Calculated properties

r2SCAN meta-GGA gives Zr5Si3Sb (P63/mcm) a hull distance of 214 meV/atom, a cohesive energy per atom of 5.73 eV atom⁻¹, a total DOS at the Fermi energy of 0.34 per eV per atom, an unrenormalized Sommerfeld coefficient γ0 of 7.20 mJ/(mol K²), a crystal density of 6.25 g/cm³ and a formation energy per atom including spin-orbit coupling of -0.726 eV atom⁻¹.

r2SCAN meta-GGA predicts that MnIr3 (I4/mmm) has a hull distance of 12 meV/atom, a cohesive energy per atom of 6.39 eV atom⁻¹, a total DOS at the Fermi energy of 0.87 per eV per atom, an unrenormalized Sommerfeld coefficient γ0 of 8.24 mJ/(mol K²), a crystal density of 18.82 g/cm³ and a formation energy per atom including spin-orbit coupling of -0.247 eV atom⁻¹.

r²SCAN+rVV10 predicts that monoclinic Co2TaTe3 (No. 11) has a hull distance of 62 meV/atom, a cohesive energy per atom of 4.55 eV atom⁻¹, a total DOS at the Fermi energy of 0.25 per eV per atom, an unrenormalized Sommerfeld coefficient γ0 of 3.54 mJ/(mol K²), a crystal density of 8.24 g/cm³ and a formation energy per atom including spin-orbit coupling of -0.238 eV atom⁻¹.

r2SCAN meta-GGA predicts that YIrGe (P4/nmm) has a hull distance of 88 meV/atom, a cohesive energy per atom of 5.97 eV atom⁻¹, a total DOS at the Fermi energy of 0.40 per eV per atom, an unrenormalized Sommerfeld coefficient γ0 of 2.82 mJ/(mol K²), a crystal density of 10 g/cm³ and a formation energy per atom including spin-orbit coupling of -0.917 eV atom⁻¹.

r2SCAN meta-GGA predicts that monoclinic BaPdSi (No. 14) has a hull distance of 43 meV/atom, a cohesive energy per atom of 4.36 eV atom⁻¹, a total DOS at the Fermi energy of 0.37 per eV per atom, an unrenormalized Sommerfeld coefficient γ0 of 2.61 mJ/(mol K²) and a crystal density of 5.82 g/cm³.

r2SCAN meta-GGA gives cubic MnRuIrSn (No. 216) a hull distance of 14 meV/atom, a cohesive energy per atom of 5.27 eV atom⁻¹, a total DOS at the Fermi energy of 0.47 per eV per atom, an unrenormalized Sommerfeld coefficient γ0 of 4.40 mJ/(mol K²), a crystal density of 12.71 g/cm³ and a formation energy per atom including spin-orbit coupling of -0.278 eV atom⁻¹.

r2SCAN meta-GGA gives tetragonal SrCu2GaAl (No. 129) a hull distance of 118 meV/atom, a cohesive energy per atom of 3.45 eV atom⁻¹, a total DOS at the Fermi energy of 0.47 per eV per atom, an unrenormalized Sommerfeld coefficient γ0 of 5.50 mJ/(mol K²) and a crystal density of 5.43 g/cm³.

r2SCAN meta-GGA gives tetragonal NbAu (No. 123) a hull distance of 50 meV/atom, a cohesive energy per atom of 5.06 eV atom⁻¹, a total DOS at the Fermi energy of 0.75 per eV per atom, an unrenormalized Sommerfeld coefficient γ0 of 3.52 mJ/(mol K²), a crystal density of 13.84 g/cm³ and a formation energy per atom including spin-orbit coupling of -0.174 eV atom⁻¹.

r2SCAN meta-GGA gives BaLa (P4/nmm) a hull distance of 86 meV/atom, a cohesive energy per atom of 2.90 eV atom⁻¹, a total DOS at the Fermi energy of 1.21 per eV per atom, an unrenormalized Sommerfeld coefficient γ0 of 5.72 mJ/(mol K²) and a crystal density of 4.60 g/cm³.

r²SCAN+rVV10 gives KLi2ReBr8 (P-1) a hull distance of 63 meV/atom, a cohesive energy per atom of 3.05 eV atom⁻¹, a total DOS at the Fermi energy of 0.04 per eV per atom, an unrenormalized Sommerfeld coefficient γ0 of 1.1 mJ/(mol K²), a crystal density of 4.35 g/cm³ and a formation energy per atom including spin-orbit coupling of -1.044 eV atom⁻¹.

r²SCAN+U gives triclinic Cu3NiF6 (No. 2) a hull distance of 183 meV/atom, a total DOS at the Fermi energy of 0.23 per eV per atom, an unrenormalized Sommerfeld coefficient γ0 of 5.4 mJ/(mol K²) and a crystal density of 4.44 g/cm³.

r2SCAN meta-GGA gives tetragonal LaCu2In2 (No. 139) a hull distance of 30 meV/atom, a cohesive energy per atom of 3.68 eV atom⁻¹, a total DOS at the Fermi energy of 0.53 per eV per atom, an unrenormalized Sommerfeld coefficient γ0 of 6.25 mJ/(mol K²) and a crystal density of 7.71 g/cm³.

r2SCAN meta-GGA predicts that orthorhombic BaCa2RuO5 (No. 71) has a hull distance of 39 meV/atom, a cohesive energy per atom of 5.51 eV atom⁻¹, a total DOS at the Fermi energy of 0.10 per eV per atom, an unrenormalized Sommerfeld coefficient γ0 of 2.07 mJ/(mol K²) and a crystal density of 5.29 g/cm³.

r2SCAN meta-GGA predicts that tetragonal LaPd2SnSb (No. 129) has a hull distance of 91 meV/atom, a cohesive energy per atom of 4.46 eV atom⁻¹, a total DOS at the Fermi energy of 0.59 per eV per atom, an unrenormalized Sommerfeld coefficient γ0 of 6.95 mJ/(mol K²), a crystal density of 8.54 g/cm³ and a formation energy per atom including spin-orbit coupling of -0.867 eV atom⁻¹.

r²SCAN+rVV10 gives rhombohedral MnTa3Te8 (No. 160) a hull distance of 43 meV/atom, a cohesive energy per atom of 4.42 eV atom⁻¹, a total DOS at the Fermi energy of 0.41 per eV per atom, an unrenormalized Sommerfeld coefficient γ0 of 11.5 mJ/(mol K²), a crystal density of 8.23 g/cm³ and a formation energy per atom including spin-orbit coupling of -0.379 eV atom⁻¹.

r2SCAN meta-GGA gives La2RuAuN (P4/mmm) a hull distance of 70 meV/atom, a cohesive energy per atom of 5.38 eV atom⁻¹, a total DOS at the Fermi energy of 0.40 per eV per atom, an unrenormalized Sommerfeld coefficient γ0 of 4.75 mJ/(mol K²), a crystal density of 9.17 g/cm³ and a formation energy per atom including spin-orbit coupling of -0.905 eV atom⁻¹.

r2SCAN meta-GGA gives tetragonal VMn5Al4 (No. 123) a hull distance of 51 meV/atom, a cohesive energy per atom of 3.81 eV atom⁻¹, a total DOS at the Fermi energy of 0.47 per eV per atom, an unrenormalized Sommerfeld coefficient γ0 of 11.0 mJ/(mol K²) and a crystal density of 5.14 g/cm³.

r2SCAN meta-GGA gives monoclinic IrPt3Sn4 (No. 10) a hull distance of 0.0 meV/atom, a cohesive energy per atom of 5.18 eV atom⁻¹, a total DOS at the Fermi energy of 0.39 per eV per atom, an unrenormalized Sommerfeld coefficient γ0 of 7.36 mJ/(mol K²), a crystal density of 12.95 g/cm³ and a formation energy per atom including spin-orbit coupling of -0.496 eV atom⁻¹.

r2SCAN meta-GGA gives hexagonal Nb2Fe3Pt (No. 194) a hull distance of 74 meV/atom, a cohesive energy per atom of 5.62 eV atom⁻¹, a total DOS at the Fermi energy of 1.11 per eV per atom, an unrenormalized Sommerfeld coefficient γ0 of 15.66 mJ/(mol K²), a crystal density of 10.5 g/cm³ and a formation energy per atom including spin-orbit coupling of -0.202 eV atom⁻¹.

r2SCAN meta-GGA gives orthorhombic ordered Ba0.375Sr0.25Ca0.375 (No. 59) a hull distance of 0.0 meV/atom, a cohesive energy per atom of 2.02 eV atom⁻¹, a total DOS at the Fermi energy of 0.37 per eV per atom, an unrenormalized Sommerfeld coefficient γ0 of 0.87 mJ/(mol K²) and a crystal density of 2.70 g/cm³.

r2SCAN meta-GGA gives orthorhombic Rh2Pt3Sn (No. 70) a hull distance of 66 meV/atom, a cohesive energy per atom of 5.40 eV atom⁻¹, a total DOS at the Fermi energy of 0.91 per eV per atom, an unrenormalized Sommerfeld coefficient γ0 of 12.84 mJ/(mol K²), a crystal density of 16.26 g/cm³ and a formation energy per atom including spin-orbit coupling of -0.192 eV atom⁻¹.

r2SCAN meta-GGA predicts that hexagonal Y2Zn6Ge3 (No. 189) has a hull distance of 12 meV/atom, a cohesive energy per atom of 3.05 eV atom⁻¹, a total DOS at the Fermi energy of 0.15 per eV per atom, an unrenormalized Sommerfeld coefficient γ0 of 4.0 mJ/(mol K²) and a crystal density of 6.68 g/cm³.

r²SCAN+rVV10 gives Cs3UNp2S6 (C2/m) a hull distance of 0.0 meV/atom, a cohesive energy per atom of 4.93 eV atom⁻¹, a total DOS at the Fermi energy of 0.13 per eV per atom, an unrenormalized Sommerfeld coefficient γ0 of 3.6 mJ/(mol K²), a crystal density of 5.96 g/cm³ and a formation energy per atom including spin-orbit coupling of -1.836 eV atom⁻¹.

r²SCAN+U gives tetragonal Sr10CuFe4O20 (No. 87) a hull distance of 4 meV/atom, a total DOS at the Fermi energy of 0.07 per eV per atom, an unrenormalized Sommerfeld coefficient γ0 of 5.6 mJ/(mol K²) and a crystal density of 5.36 g/cm³.